Simulation summary

Hf3C2As [P6_3/mmc] by DFT-r2SCAN -> unit cell volume 175.8 Å³, number of formula units Z 2, volume per atom 14.65 Å³
Mn4ZrTiSe8 [P-1] by DFT-PBEsol -> volume of the unit cell (14 atoms) 269.7 Å³, volume per atom 19.26 Å³
Nb [Fm-3m] by MACE-MPA-0 (machine-learned potential) -> cell volume 75.03 Å³, number of atoms in the cell 4
La3AgSiS7 [P6_3] by DFT-PBEsol -> cell volume (24 atoms) 530.3 Å³
Mn2Cu3CoO6 [C2/m] by PBE+U -> volume of the unit cell 284.4 Å³, number of atoms in the cell 24
3C-SiC [F-43m] by MEAM (force field) -> volume of the unit cell (8 atoms) 82.85 Å³
La3Sn2Si [Cmcm] by DFT-r2SCAN -> unit cell volume (24 atoms) 726.0 Å³, volume per atom 30.25 Å³
CaAgAl4 [C2/m] by DFT-r2SCAN -> cell volume (Z = 4) 481.7 Å³, volume per atom 20.07 Å³
TiPt6In2 [P-3m1] by DFT-r2SCAN -> unit cell volume 307.3 Å³, number of atoms in the cell 18, volume per atom 17.07 Å³
Lu3Zr [Pm-3m] by SOGGA -> volume of the conventional unit cell (4 atoms) 102.1 Å³
Ga4ZrO8 [C2/m] by DFT-HSE06 -> volume of the unit cell (26 atoms) 306.5 Å³, volume per atom 11.79 Å³
Cd2ZnSeTe2 [Cmc21] by Stillinger-Weber (force field) -> unit cell volume 716.1 Å³, number of atoms in the cell 24
MgAl2HfO6 [P-3m1] by MACE-MPA-0 (machine-learned potential) -> conventional cell volume (Z = 1) 106.6 Å³
CuNb3O8 [P2_1/c] by optB86b-vdW -> volume of the unit cell (48 atoms) 557.3 Å³, volume per atom 11.61 Å³
BaPa4O10 [R-3m] by DFT-r2SCAN -> unit cell volume (hexagonal axes) 645.8 Å³, number of atoms in the cell 45
PbZnSe2 [R-3m] by SevenNet-l3i5 (machine-learned potential) -> volume of the unit cell (hexagonal axes) 290.7 Å³, number of atoms in the cell 12
L12 ErPt3 by DFT-PBE -> unit cell volume (Z = 1) 68.84 Å³
Ti4WCo3 [P4/mmm] by DFT-PBEsol -> unit cell volume (Z = 1) 107.3 Å³
ScVB4 [Cmmm] by DFT-r2SCAN -> volume of the unit cell 220.1 Å³, number of atoms in the cell 24, volume per atom 9.170 Å³
In2CrTeO8 [Cmmm] by MACE-MPA-0 (machine-learned potential) -> conventional cell volume 293.8 Å³, number of atoms in the cell 24
In4WO5 [I4] by DFT-r2SCAN -> conventional cell volume (20 atoms) 332.4 Å³, volume per atom 16.62 Å³
CdCl2-type NiI2 by revPBE (remark: it relaxed far from the starting structure) -> cell volume (hexagonal axes, Z = 3) 394.2 Å³
LiAgBiAsO6 [R3] by sX-LDA -> unit-cell volume (hexagonal axes) 369.1 Å³, number of formula units Z 3
PbPtF4 [I4/mcm] by DFT-HSE06 -> conventional cell volume (24 atoms) 389.8 Å³, volume per atom 16.24 Å³
CaMoO3 [P2_1/m] by r²SCAN+rVV10 -> cell volume V 223.4 Å³, number of atoms in the cell 20
Zr2Pt2Te3Se5 [Pm] by rev-vdW-DF2 -> unit cell volume 300.4 Å³, number of formula units Z 1
CsGaO2 [P2_12_12_1] by DFT-PBEsol -> conventional cell volume 278.9 Å³, number of formula units Z 4
Pb7SnS8 [Fm-3m] by DFT-HSE06 -> conventional cell volume (Z = 4) 1685 Å³
cubic Rb2Se by PET-OMAD-S (machine-learned potential) -> unit cell volume 502.7 Å³, number of formula units Z 4
Pb2SeTe [P4/mmm] by PET-OMat-S (machine-learned potential) -> unit cell volume (4 atoms) 131.5 Å³
WCrN [P4/nmm] by DFT (LDA) -> unit cell volume 61.79 Å³, number of atoms in the cell 6
ScIn2GaBr6 [Fm-3m] by DFT-r2SCAN -> conventional cell volume 1364 Å³, number of formula units Z 4